Simulation summary

Compound	Symmetry	Functional	Result
Pt4Pd4Rh	I4/mmm, #139	r²SCAN	11 component of the elastic stiffness tensor in Voigt notation 345 GPa; 12 component of the elastic stiffness tensor in Voigt notation 129 GPa; 13 component of the elastic stiffness tensor in Voigt notation 187 GPa; 33 component of the elastic stiffness tensor in Voigt notation 298 GPa; 44 component of the elastic stiffness tensor in Voigt notation 104 GPa; 66 component of the elastic stiffness tensor in Voigt notation 54.8 GPa
ScMgAgGa	F-43m	r²SCAN	11 component of the elastic stiffness tensor in Voigt notation 104 GPa; 12 component of the elastic stiffness tensor in Voigt notation 66.1 GPa; 44 component of the elastic stiffness tensor in Voigt notation 58.4 GPa
ZnY4PSe2	P2/m, #10	r²SCAN	46 component of the elastic stiffness tensor in Voigt notation 22.7 GPa
Sr2Cu(SeO3)3	P-1	r²SCAN	11 component of the elastic stiffness tensor in Voigt notation 77.7 GPa; 12 component of the elastic stiffness tensor in Voigt notation 28.9 GPa; 13 component of the elastic stiffness tensor in Voigt notation 38.0 GPa; 22 component of the elastic stiffness tensor in Voigt notation 75.4 GPa; 23 component of the elastic stiffness tensor in Voigt notation 35.5 GPa; 33 component of the elastic stiffness tensor in Voigt notation 79.9 GPa
Ti2ZrCrS6	R3, #146	r²SCAN	11 component of the elastic stiffness tensor in Voigt notation 143 GPa; 12 component of the elastic stiffness tensor in Voigt notation 50.2 GPa; 13 component of the elastic stiffness tensor in Voigt notation 65.8 GPa; 33 component of the elastic stiffness tensor in Voigt notation 159 GPa; 44 component of the elastic stiffness tensor in Voigt notation 58.8 GPa; 14 component of the elastic stiffness tensor in Voigt notation -8.9 GPa
lithium yttrium tungstate (LiYW2O8)	P2/c, #13	r²SCAN	11 component of the elastic stiffness tensor in Voigt notation 199 GPa; 12 component of the elastic stiffness tensor in Voigt notation 61.3 GPa; 13 component of the elastic stiffness tensor in Voigt notation 78.9 GPa; 22 component of the elastic stiffness tensor in Voigt notation 114 GPa; 23 component of the elastic stiffness tensor in Voigt notation 64.9 GPa; 33 component of the elastic stiffness tensor in Voigt notation 191 GPa
BiGa2Sc8	C2/m, #12	r²SCAN	11 component of the elastic stiffness tensor in Voigt notation 91.0 GPa; 12 component of the elastic stiffness tensor in Voigt notation 60.9 GPa; 13 component of the elastic stiffness tensor in Voigt notation 36.0 GPa; 22 component of the elastic stiffness tensor in Voigt notation 96.7 GPa; 23 component of the elastic stiffness tensor in Voigt notation 42.4 GPa; 33 component of the elastic stiffness tensor in Voigt notation 135 GPa
Ca2GeSe4	Ama2, #40	r2SCAN+rVV10	11 component of the elastic stiffness tensor in Voigt notation 57.5 GPa; 12 component of the elastic stiffness tensor in Voigt notation 20.1 GPa; 13 component of the elastic stiffness tensor in Voigt notation 34.8 GPa; 22 component of the elastic stiffness tensor in Voigt notation 55.5 GPa; 23 component of the elastic stiffness tensor in Voigt notation 19.5 GPa; 33 component of the elastic stiffness tensor in Voigt notation 80.8 GPa